Calculated properties

1. Ca2LaNbO6 (R3): r2SCAN meta-GGA (remark: signs depend on the cell's orientation) ions' part of the Pockels coefficient (r33) 10.4 pm/V, ions' part of the Pockels coefficient (r51) 2.33 pm/V, ions' part of the Pockels coefficient (r22) -1.44 pm/V, ions' part of the Pockels coefficient (r13) 1.66 pm/V, ions' part of the Pockels coefficient (r11) 1.03 pm/V, ions' part of the Pockels coefficient (r41) 1.00 pm/V
2. Zr2Se3S (Pmn21): r²SCAN and r²SCAN+rVV10 (remark: signs depend on the cell's orientation) ions' part of the Pockels coefficient (r42) 2.98 pm/V, ions' part of the Pockels coefficient (r33) 0.14 pm/V, ions' part of the Pockels coefficient (r51) 2.63 pm/V, ions' part of the Pockels coefficient (r23) -0.41 pm/V, ions' part of the Pockels coefficient (r13) -0.31 pm/V
3. ordered Ba0.5Sr0.5Te0.5Se0.5 (R3m): r²SCAN and r²SCAN+rVV10 (remark: signs depend on the cell's orientation) ions' part of the Pockels coefficient (r51) 0.16 pm/V, ions' part of the Pockels coefficient (r13) 0.14 pm/V, ions' part of the Pockels coefficient (r22) 0.03 pm/V, ions' part of the Pockels coefficient (r33) 0.35 pm/V
4. ordered W0.75Mo0.25Se0.5S1.5 (P-6m2): r²SCAN and r²SCAN+rVV10 (remark: signs depend on the cell's orientation) ions' part of the Pockels coefficient (r22) 0.02 pm/V
5. Li2CdGeS4 (Pmn21): r2SCAN meta-GGA (remark: signs depend on the cell's orientation) ions' part of the Pockels coefficient (r33) 0.04 pm/V, ions' part of the Pockels coefficient (r23) 0.29 pm/V, ions' part of the Pockels coefficient (r51) 0.25 pm/V, ions' part of the Pockels coefficient (r42) -0.13 pm/V, ions' part of the Pockels coefficient (r13) 0.07 pm/V
6. Cd2ZnSe2S (Cmc21): r²SCAN and r²SCAN+rVV10 (remark: signs depend on the cell's orientation) ions' part of the Pockels coefficient (r33) 0.73 pm/V, ions' part of the Pockels coefficient (r23) -0.57 pm/V, ions' part of the Pockels coefficient (r13) -0.55 pm/V, ions' part of the Pockels coefficient (r42) -0.44 pm/V, ions' part of the Pockels coefficient (r51) -0.36 pm/V
7. Ca2InGaS5 (Cmc21): r2SCAN meta-GGA (remark: signs depend on the cell's orientation) ions' part of the Pockels coefficient (r23) 2.33 pm/V, ions' part of the Pockels coefficient (r13) 0.90 pm/V, ions' part of the Pockels coefficient (r51) -0.33 pm/V, ions' part of the Pockels coefficient (r42) -0.14 pm/V, ions' part of the Pockels coefficient (r33) -0.04 pm/V
8. Y2Mo3O12 (P-421m): r2SCAN meta-GGA (remark: signs depend on the cell's orientation) ions' part of the Pockels coefficient (r63) -1.99 pm/V, ions' part of the Pockels coefficient (r41) -1.97 pm/V
9. AgScSeS (R3m): r2SCAN meta-GGA (remark: signs depend on the cell's orientation) ions' part of the Pockels coefficient (r22) -1.69 pm/V, ions' part of the Pockels coefficient (r33) 0.42 pm/V, ions' part of the Pockels coefficient (r51) -1.42 pm/V, ions' part of the Pockels coefficient (r13) -1.27 pm/V
10. Bi7Ta3O18 (P1): r2SCAN meta-GGA (remark: signs depend on the cell's orientation) ions' part of the Pockels coefficient (r33) 3.64 pm/V, ions' part of the Pockels coefficient (r42) 3.21 pm/V, ions' part of the Pockels coefficient (r12) 3.25 pm/V, ions' part of the Pockels coefficient (r11) 2.87 pm/V, ions' part of the Pockels coefficient (r62) -1.73 pm/V, ions' part of the Pockels coefficient (r61) 1.58 pm/V
11. Cd4Al6O12S (I-43m): r2SCAN meta-GGA (remark: signs depend on the cell's orientation) ions' part of the Pockels coefficient (r41) 1.52 pm/V
12. BaS3 (P-421m): r²SCAN and r²SCAN+rVV10 (remark: signs depend on the cell's orientation) ions' part of the Pockels coefficient (r41) 0.48 pm/V, ions' part of the Pockels coefficient (r63) 0.40 pm/V
13. BiMg2ScO6 (R3): r2SCAN meta-GGA (remark: signs depend on the cell's orientation) ions' part of the Pockels coefficient (r33) -1.86 pm/V, ions' part of the Pockels coefficient (r13) 3.01 pm/V, ions' part of the Pockels coefficient (r22) 0.97 pm/V, ions' part of the Pockels coefficient (r51) 0.25 pm/V, ions' part of the Pockels coefficient (r41) 0.41 pm/V, ions' part of the Pockels coefficient (r11) 0.42 pm/V
14. MgIn2TiO6 (R3): r2SCAN meta-GGA (remark: signs depend on the cell's orientation) ions' part of the Pockels coefficient (r33) -6.15 pm/V, ions' part of the Pockels coefficient (r13) -3.11 pm/V, ions' part of the Pockels coefficient (r11) -1.92 pm/V, ions' part of the Pockels coefficient (r51) -1.47 pm/V, ions' part of the Pockels coefficient (r22) 0.72 pm/V, ions' part of the Pockels coefficient (r41) 0.34 pm/V
15. Cu3NbTe2S2 (Cmm2): r2SCAN meta-GGA (remark: signs depend on the cell's orientation) ions' part of the Pockels coefficient (r51) 0.06 pm/V, ions' part of the Pockels coefficient (r33) -0.28 pm/V, ions' part of the Pockels coefficient (r13) 0.53 pm/V, ions' part of the Pockels coefficient (r23) -0.10 pm/V, ions' part of the Pockels coefficient (r42) -0.23 pm/V
16. YScGe2O7 (C2): r2SCAN meta-GGA (remark: signs depend on the cell's orientation) ions' part of the Pockels coefficient (r43) -1.39 pm/V, ions' part of the Pockels coefficient (r32) -1.24 pm/V, ions' part of the Pockels coefficient (r61) 0.95 pm/V, ions' part of the Pockels coefficient (r52) 0.53 pm/V, ions' part of the Pockels coefficient (r22) -0.80 pm/V, ions' part of the Pockels coefficient (r63) 0.47 pm/V
17. RhPS (P213): r2SCAN meta-GGA (remark: signs depend on the cell's orientation) ions' part of the Pockels coefficient (r41) -0.16 pm/V
18. Ag2ZnSiO4 (I-4): r2SCAN meta-GGA (remark: signs depend on the cell's orientation) ions' part of the Pockels coefficient (r63) 2.20 pm/V, ions' part of the Pockels coefficient (r41) 0.03 pm/V, ions' part of the Pockels coefficient (r13) -0.57 pm/V, ions' part of the Pockels coefficient (r51) 0.24 pm/V
19. Cu2InBS4 (I-4): r2SCAN meta-GGA (remark: signs depend on the cell's orientation) ions' part of the Pockels coefficient (r51) -0.03 pm/V, ions' part of the Pockels coefficient (r13) -0.33 pm/V, ions' part of the Pockels coefficient (r41) 1.25 pm/V, ions' part of the Pockels coefficient (r63) 0.17 pm/V
20. CdZnTeSe (R3m): r²SCAN and r²SCAN+rVV10 (remark: signs depend on the cell's orientation) ions' part of the Pockels coefficient (r33) 0.32 pm/V, ions' part of the Pockels coefficient (r22) -0.33 pm/V, ions' part of the Pockels coefficient (r51) -0.28 pm/V, ions' part of the Pockels coefficient (r13) -0.19 pm/V
21. Li2SiF6 (P321): r2SCAN meta-GGA (remark: signs depend on the cell's orientation) ions' part of the Pockels coefficient (r11) 0.12 pm/V, ions' part of the Pockels coefficient (r41) -0.01 pm/V
22. HgBeTe2 (P-4m2): r²SCAN and r²SCAN+rVV10 (remark: signs depend on the cell's orientation) ions' part of the Pockels coefficient (r51) 6.84 pm/V, ions' part of the Pockels coefficient (r13) -0.06 pm/V
23. Pb2Sb2O7 (Ima2): r2SCAN meta-GGA (remark: signs depend on the cell's orientation) ions' part of the Pockels coefficient (r23) 1.87 pm/V, ions' part of the Pockels coefficient (r33) 1.69 pm/V, ions' part of the Pockels coefficient (r42) 0.71 pm/V, ions' part of the Pockels coefficient (r13) 0.61 pm/V, ions' part of the Pockels coefficient (r51) 0.42 pm/V
24. AgBO2 (Cc): r2SCAN meta-GGA (remark: signs depend on the cell's orientation) ions' part of the Pockels coefficient (r13) 3.80 pm/V, ions' part of the Pockels coefficient (r33) 2.24 pm/V, ions' part of the Pockels coefficient (r23) -1.17 pm/V, ions' part of the Pockels coefficient (r42) -0.63 pm/V, ions' part of the Pockels coefficient (r11) 0.46 pm/V, ions' part of the Pockels coefficient (r53) 0.67 pm/V